Computed values

| Compound | Method | Remark | Allen-Feldman thermal conductivity at 600 K [W m⁻¹ K⁻¹] |
|---|---|---|---|
| glassy (SiO2)0.758(B2O3)0.174(Al2O3)0.068 | r2SCAN+rVV10 | a learned potential made the glass; the cells have voids; this method failed its lab check; its conductivities tend to be low | 1.01 |
| glassy Si11Te57S32 | r2SCAN+rVV10 | a learned potential made the glass; the alloy has partly unmixed; this method failed its lab check; its conductivities tend to be low | 0.146 |